Calculated properties

[r2SCAN+rVV10] NpLiCl₆ (R-3, rhombohedral): V/N = 25.1 Å³/atom
[r2SCAN+rVV10] Bi₂PdLa (P4/nmm, tetragonal): absorption cross section per unit volume of a small sphere in water from 400 to 700 nm = 19 μm²/μm³, absorption cross section per unit volume of a small sphere in water from 700 to 1350 nm = 7.5 μm²/μm³
[r2SCAN+U] NiMg₂F₆ (P4₂/mnm, tetragonal), at T = 300 K: ω at 50% κph accumulation (100 nm grains) = 123 1/cm, ω at 90% κph accumulation (100 nm grains) = 276 1/cm
[r²SCAN] CuHo₂B₄O₁₀ (P2₁/c, monoclinic): dNN(B–O) = 1.41 Å, dNN(Cu–O) = 1.93 Å, dNN(Ho–O) = 2.20 Å
[r2SCAN+rVV10] BiAu (P6₃/mmc, hexagonal): modulus of rigidity = 18.4 GPa, Young's modulus = 51.7 GPa, Poisson's ratio ν = 0.41, density ρ = 13.4 g/cm³, bulk modulus (K) = 90.7 GPa, universal elastic anisotropy index = 2.0
[r²SCAN] LiBH₃ (C2/m, monoclinic): density of states effective mass for electrons = 1.9 m_0, electron effective density of states (Nc) at 300 K = 6.4e+19 cm⁻³, energy distance from the lowest conduction band to the next = 1.20 eV, hole effective mass = 1.2 m_0, hole density-of-states effective mass = 1.9 m_0, valence band effective density of states Nv at 300 K = 6.7e+19 cm⁻³
[PBEsol+SOC] Zn₂AgTi (Fm-3m, cubic): V/N = 14.8 Å³/atom
[r²SCAN] Al₈Fe₄Ca (I4/mmm, tetragonal): bulk modulus B0 = 101 GPa
[r²SCAN] palmierite-type Nb₂Ba₃O₈, +0.5% isotropic strain within the (0001) plane: effective mass of electrons = 0.45 m_0
[r²SCAN] AlMg₂BaLiSi₃O₁₀F₂ (P1, triclinic): mh at 2° to [100] = 12 m_0, effective mass of holes at 10° to the ac-plane normal = 16 m_0
[PBEsol] Sn₂AlPtBa (Imm2, orthorhombic): min. optical phonon freq. at Γ (imag. as negative) = 37.58 1/cm
[HSE06] scheelite hafnium germanate, Hf vacancy defect: charge-state transition level (0/4−) referenced to the VBM = 1.96 eV, charge-state transition level (0/4−) under the CBM = 4.29 eV